[r²SCAN shifted to the HSE06 gap] monoclinic Sr2ZnPN [P21/m]: computed onset above band gap = 0.50 eV, onset of direct absorption at 10 per μm = 2.67 eV, direct absorption at 589 nm = 0.60 per μm, efficiency of an ideal solar cell 0.5 μm thick by direct absorption = 14.2 %
[r²SCAN shifted to the HSE06 gap with spin–orbit coupling] orthorhombic ordered BiSI0.5Cl0.5 [Pmm2]: computed onset above band gap = 0.39 eV, onset of direct absorption at 10 per μm = 1.64 eV, efficiency of an ideal solar cell 0.5 μm thick by direct absorption = 21.3 %
[r²SCAN+rVV10 shifted to the HSE06 gap] rhombohedral HgIn2NpBr6 [R3]: computed onset above band gap = 0.06 eV, onset of direct absorption at 10 per μm = 1.93 eV, direct absorption at 589 nm = 0.62 per μm, efficiency of an ideal solar cell 0.5 μm thick by direct absorption = 26.8 %
[r²SCAN+U shifted to the HSE06 gap] triclinic Ba2SrCr2O8 [P1]: computed onset above band gap = 0.04 eV, onset of direct absorption at 10 per μm = 2.46 eV, direct absorption at 589 nm = 0.00 per μm, efficiency of an ideal solar cell 0.5 μm thick by direct absorption = 9.5 %
[r²SCAN+rVV10 shifted to the HSE06 gap] hexagonal Ba3V2Se3S4 [P63]: computed onset above band gap = 0.08 eV, onset of direct absorption at 10 per μm = 1.75 eV, efficiency of an ideal solar cell 0.5 μm thick by direct absorption = 25.8 %
[r²SCAN shifted to the HSE06 gap] Eu(OH)At [Pnma]: computed onset above band gap = 0.72 eV, onset of direct absorption at 10 per μm = 3.33 eV, direct absorption at 589 nm = 0.017 per μm, efficiency of an ideal solar cell 0.5 μm thick by direct absorption = 10.4 %
[r²SCAN shifted to the HSE06 gap] rhombohedral PrNpO4 [R-3m] (remark: 4f levels left out): computed onset above band gap = 0.28 eV, onset of direct absorption at 10 per μm = 2.91 eV, direct absorption at 589 nm = 0.00 per μm, efficiency of an ideal solar cell 0.5 μm thick by direct absorption = 9.5 %
[r²SCAN shifted to the HSE06 gap with spin–orbit coupling] orthorhombic RbYbBr3 [Pnma]: computed onset above band gap = 0.64 eV, onset of direct absorption at 10 per μm = 3.68 eV, direct absorption at 589 nm = 0.00 per μm, efficiency of an ideal solar cell 0.5 μm thick by direct absorption = 6.4 %
[r²SCAN shifted to the HSE06 gap] monoclinic Cs2Pu3RuO12 [C2/m]: computed onset above band gap = 0.24 eV, onset of direct absorption at 10 per μm = 2.46 eV, direct absorption at 589 nm = 2.8 per μm, efficiency of an ideal solar cell 0.5 μm thick by direct absorption = 20.3 %
[r²SCAN+rVV10 shifted to the HSE06 gap] tetragonal Tl2CdSiTe4 [I-42m]: computed onset above band gap = 0.55 eV, onset of direct absorption at 10 per μm = 2.02 eV, direct absorption at 589 nm = 11 per μm, efficiency of an ideal solar cell 0.5 μm thick by direct absorption = 18.6 %
[r²SCAN+rVV10 shifted to the HSE06 gap] CsCrP2O2Se5 [P1]: computed onset above band gap = 0.05 eV, onset of direct absorption at 10 per μm = 2.33 eV, direct absorption at 589 nm = 3.3 per μm, efficiency of an ideal solar cell 0.5 μm thick by direct absorption = 22.7 %
[r²SCAN+U shifted to the HSE06 gap] trigonal NaAgMoCl6 [P-31c]: computed onset above band gap = 0.20 eV, onset of direct absorption at 10 per μm = 3.04 eV, direct absorption at 589 nm = 2.5 per μm, efficiency of an ideal solar cell 0.5 μm thick by direct absorption = 23.7 %
[r²SCAN+U+rVV10 shifted to the HSE06 gap] monoclinic FeUI6 [C2/m]: computed onset above band gap = 0.16 eV, onset of direct absorption at 10 per μm = 3.83 eV, direct absorption at 589 nm = 0.00 per μm, efficiency of an ideal solar cell 0.5 μm thick by direct absorption = 5.9 %
[r²SCAN+rVV10 shifted to the HSE06 gap] triclinic Tl4Ta2Se11 [P-1]: computed onset above band gap = 0.09 eV, onset of direct absorption at 10 per μm = 2.09 eV, direct absorption at 589 nm = 11 per μm, efficiency of an ideal solar cell 0.5 μm thick by direct absorption = 26.8 %
[r²SCAN shifted to the HSE06 gap] monoclinic Na3BiHg2O6 [C2/m]: computed onset above band gap = 0.60 eV, onset of direct absorption at 10 per μm = 3.05 eV, direct absorption at 589 nm = 1.2 per μm, efficiency of an ideal solar cell 0.5 μm thick by direct absorption = 16.6 %
[r²SCAN+rVV10 shifted to the HSE06 gap] monoclinic C14H12Cl2CuN4S2 [P21]: computed onset above band gap = 0.38 eV, onset of direct absorption at 10 per μm = 4.69 eV, direct absorption at 589 nm = 0.00 per μm, efficiency of an ideal solar cell 0.5 μm thick by direct absorption = 3.9 %
[r²SCAN shifted to the HSE06 gap] BaCu2GeS4 [I222]: computed onset above band gap = 0.96 eV, onset of direct absorption at 10 per μm = 3.32 eV, direct absorption at 589 nm = 0.47 per μm, efficiency of an ideal solar cell 0.5 μm thick by direct absorption = 13.2 %
[r²SCAN shifted to the HSE06 gap] EuTiO3Br [C2/m]: computed onset above band gap = 0.02 eV, onset of direct absorption at 10 per μm = 2.76 eV, direct absorption at 589 nm = 0.00 per μm, efficiency of an ideal solar cell 0.5 μm thick by direct absorption = 10.1 %
[r²SCAN+U shifted to the HSE06 gap] YNiNpO6 [P-31c]: computed onset above band gap = 0.05 eV, onset of direct absorption at 10 per μm = 3.42 eV, direct absorption at 589 nm = 0.00 per μm, efficiency of an ideal solar cell 0.5 μm thick by direct absorption = 6.6 %
[r²SCAN+rVV10 shifted to the HSE06 gap] triclinic C38H30Ge2O2Pt [P-1]: computed onset above band gap = 0.92 eV, onset of direct absorption at 10 per μm = 4.21 eV, direct absorption at 589 nm = 0.00 per μm, efficiency of an ideal solar cell 0.5 μm thick by direct absorption = 2.1 %
[r²SCAN+rVV10 shifted to the HSE06 gap] monoclinic SnSbBS4 [P21]: computed onset above band gap = 0.40 eV, onset of direct absorption at 10 per μm = 2.93 eV, direct absorption at 589 nm = 0.00 per μm, efficiency of an ideal solar cell 0.5 μm thick by direct absorption = 9.0 %
[r²SCAN shifted to the HSE06 gap] monoclinic Li2HfS3 [C2/m]: computed onset above band gap = 0.71 eV, onset of direct absorption at 10 per μm = 3.49 eV, direct absorption at 589 nm = 0.00 per μm, efficiency of an ideal solar cell 0.5 μm thick by direct absorption = 2.1 %
[r²SCAN shifted to the HSE06 gap] tetragonal BaPaPO2 [P4mm]: computed onset above band gap = 0.42 eV, onset of direct absorption at 10 per μm = 2.72 eV, direct absorption at 589 nm = 0.00 per μm, efficiency of an ideal solar cell 0.5 μm thick by direct absorption = 11.4 %
[r²SCAN+rVV10 shifted to the HSE06 gap] orthorhombic OsOF3 [Cmcm]: computed onset above band gap = 0.23 eV, onset of direct absorption at 10 per μm = 2.54 eV, direct absorption at 589 nm = 0.00 per μm, efficiency of an ideal solar cell 0.5 μm thick by direct absorption = 10.5 %